Computed values

Q: What does PET-OMat-S (machine-learned potential) give for TaW2Mo (space group F-43m) (remark: without LO-TO splitting)?
A: The top zone-centre optical mode is 221 cm^-1.